When Al2AgTa (P4/mmm) is calculated with DFT-LDA, the cell volume is 62.90 Å³ and the number of formula units Z is 1.
When Lu2AgZn (Fm-3m) is calculated with r²SCAN, the cell volume is 344.2 Å³ and the number of formula units Z is 4.
We ran r²SCAN on α-molybdenum monoboride and found that its cell volume is 164.6 Å³ and its number of formula units Z is 8.
We ran r²SCAN on Al3Cu2Ge (R3m) and found that its cell volume (hexagonal axes, Z = 3) is 282.2 Å³ and its volume per atom is 15.68 Å³.